First-principles data

ZrN (space group P6<sub>3</sub>/mmc, No. 194) by MACE-MPA-0 (machine-learned potential) -> cell volume (4 atoms) 50.26 Å³
orpiment (As<sub>2</sub>S<sub>3</sub>) by PET-MAD-S 1.6+D3(BJ) (machine-learned potential) -> unit cell volume (20 atoms) 473.6 Å³
Mg2Al2Te2S3 (space group P-3m1) by r²SCAN -> unit cell volume 221.9 Å³, number of formula units Z 1
MoCr2Al (space group Fm-3m) by r²SCAN (remark: doubtful) -> unit cell volume 219.3 Å³, number of atoms in the cell 16
defect chalcopyrite CdGa<sub>2</sub>Te<sub>4</sub> (space group I-4, No. 82) by LDA -> cell volume (Z = 2) 421.8 Å³, volume per atom 30.13 Å³
BaSrPdF<sub>6</sub> (space group Aea2, No. 41) by r²SCAN -> conventional cell volume (36 atoms) 606.6 Å³
stannite Cu<sub>2</sub>HgGeTe<sub>4</sub> by HSEsol -> cell volume V 444.0 Å³, number of formula units Z 2
Mg<sub>2</sub>GaPN<sub>4</sub> (space group Pmn2<sub>1</sub>, No. 31) by HSE06 -> volume of the conventional unit cell (Z = 2) 175.2 Å³, volume per atom 10.95 Å³
TaCr<sub>2</sub> (space group I4<sub>1</sub>/amd, No. 141) by HSE06 -> unit cell volume 161.6 Å³, number of atoms in the cell 12, volume per atom 13.46 Å³
W<sub>6</sub>OsBe (space group Pm-3, No. 200) by r²SCAN -> volume of the unit cell (Z = 1) 120.5 Å³, volume per atom 15.06 Å³
ordered In<sub>0.5</sub>Ga<sub>0.5</sub>P<sub>0.5</sub>As<sub>0.5</sub> (space group Pmm2, No. 25) by HSE06 -> conventional cell volume 193.8 Å³, number of atoms in the cell 8, volume per atom 24.22 Å³
ScNi (space group Pm-3m, No. 221) by r2SCAN+rVV10 -> conventional cell volume (Z = 1) 30.99 Å³
Hf<sub>2</sub>ZrGeO<sub>8</sub> (space group Amm2, No. 38) by SevenNet-0 (machine-learned potential) -> cell volume V (Z = 2) 273.4 Å³, volume per atom 11.39 Å³
PdSn (space group Pnma) by PBEsol -> unit cell volume (Z = 4) 151.6 Å³, volume per atom 18.95 Å³
Au2AgCu (space group Cmmm) by HSE03+SOC -> volume of the unit cell (8 atoms) 129.6 Å³
Y<sub>6</sub>GaS<sub>4</sub> (space group Cmcm, No. 63) by r2SCAN+rVV10 -> volume of the conventional unit cell 1001 Å³, number of formula units Z 4